DFT results

Task: estimate the r²SCAN with HSE06 band edges result for a silicon-on-beryllium antisite in BeMgSi2P4 [I-4, No. 82] (optimal growth conditions for forming the defect) (remark: further charges may be stable).
Answer: formation energy with the Fermi level at midgap 0.19 eV

Q: What does r²SCAN give for Al2GaMg2 [Cmmm, No. 65]?
A: The E_form is -0.01 eV atom⁻¹.

Task: estimate the r²SCAN result for Y3Cu4Ag2 [C2/m].
Answer: average QTAIM atomic volume of Y 16.1 Å3, average QTAIM atomic volume of Cu 19.4 Å3 and average QTAIM atomic volume of Ag 24.4 Å3

Q: What does HSEsol give for ordered Sr0.25Ca0.75NiS2O8 [C2, No. 5]?
A: The theoretical density is 3.48 g/cm3 and the energy relative to competing phases is 12 meV atom⁻¹.

Task: estimate the r²SCAN result for Ti3BO [Cmcm, No. 63].
Answer: n(Ti 3d) per atom summed over filled states 2.8, normalized first moment of the occupied Ti 3d projected density of states about EF -1.90 eV, n(B 2p) per atom summed over filled states 2.8, normalized first moment of the occupied B 2p projected density of states about EF -2.48 eV, n(O 2p) per atom summed over filled states 4.9 and normalized first moment of the occupied O 2p projected density of states about EF -7.40 eV

Q: What does HSE give for Hf2S [P63/mmc, No. 194] (under uniaxial strain of +2.4% in the [11-20] direction)?
A: The lowest zone-center optical phonon frequency (negative if imaginary) is 80.02 cm⁻¹.

Task: estimate the r²SCAN+rVV10 result for a film of hexagonal InGaO3(10-12) on tetragonal InGaSb2(100) [zincblende (110)].
Answer: work of separation 0.90 J/m², d_min (film–substrate) 1.89 Å and interface dipole (ID) 1.11 eV

Task: estimate the r²SCAN result for Co2TaSc2 [Immm, No. 71].
Answer: bulk elastic modulus 118 GPa

Q: What does r²SCAN give for SnIn2ZnP4 [I-42m, No. 121] (absolute temperature 300 K)?
A: The 50% thermal conductivity accumulation frequency is 51 cm⁻¹ and the 90% thermal conductivity accumulation frequency is 98 cm⁻¹.

Task: estimate the r²SCAN result for RuCrNb6 [I4/mmm, No. 139].
Answer: E_form -0.07 eV atom⁻¹

Task: estimate the r²SCAN result for K2LaNpO6 [Fm-3m].
Answer: E_form -2.82 eV atom⁻¹

Task: estimate the LDA result for Ni3PdPt2 [P3m1, No. 156].
Answer: density of states within about 0.2 eV of the Fermi energy 1.750 states/eV per atom, degree of spin polarisation around EF -61.62 % and maximum local spin moment 0.786 μB

Q: What does HSE give for CoFe4V [P4/mmm, No. 123]?
A: The calculated energy gap is 0.00 eV.

Q: What does r²SCAN+rVV10 give for the Si-ended W5Si3(110)/Au(001) interface?
A: The work of separation is 2.55 J/m², the adhesion work (no more than twice the surface energy of the metal) is 2.55 J/m² and the interfacial separation is 1.68 Å.

Task: estimate the r²SCAN+SOC result for Ga2AlW6C3 [Cm, No. 8].
Answer: V/N 13.0 Å³/atom

Q: What does r²SCAN+rVV10 give for Ruddlesden–Popper Hf2Ba3S7 [I4/mmm, No. 139] (remark: has imaginary modes)?
A: The most negative phonon frequency is -56 cm⁻¹, the maximum phonon frequency is 468 cm⁻¹ and the highest longitudinal-optic mode frequency at the Brillouin zone centre is 421 cm⁻¹.

Task: estimate the r²SCAN result for the (110) surface of BaSrTe2 [P4/mmm] (10.2 Å film).
Answer: surface energy 0.30 J/m²

Q: What does r²SCAN give for germanium-site gallium (site 1 of 3) in TiNi3Y2Ge4 [C222, No. 21] (site fraction 1/12)?
A: The density of states within about 0.4 eV of the Fermi energy is 0.471 states/eV per atom.

Task: estimate the GGA-PBEsol result for SnPb3S4 [C2/m, No. 12] ((001) plane strained biaxially by +1.5%, remaining dimensions unchanged) (remark: doubtful: differences from other cells or methods may come from unequal k-meshes, smearings or other settings).
Answer: lowest zone-center optical phonon frequency (negative if imaginary) -29.24 cm⁻¹

Task: estimate the PET-MAD-S 1.6 (machine-learned potential) result for Ni2Al3 [Immm, No. 71] (biaxially strained by +2% in the (100) plane).
Answer: strain-induced change in total energy 7.613 meV atom⁻¹ and mean biaxial stress (tension positive) 4.441 GPa

Task: estimate the r²SCAN result for a neutral sulfur self-interstitial in SnTl2MgS4 [I-42m, No. 121] (32-site supercell, all Δμ = 0 relative to the elemental phases).
Answer: ΔEf 1.17 eV

Task: estimate the r²SCAN result for BeCdS2 [P-4m2, No. 115].
Answer: effective mass of holes in the a–b plane 0.76 m_0 and c-axis hole mass mh,c 0.86 m_0

Task: estimate the HSE result for PuCsCl6 [C2/m, No. 12].
Answer: calculated smallest valence-to-conduction band separation at the same k-point 2.13 eV

Task: estimate the r²SCAN result for In3Co2La3 [C2/m, No. 12].
Answer: mean Bader effective charge QB of La 1.17 e, mean Bader effective charge QB of Co -0.80 e and mean Bader effective charge QB of In -0.64 e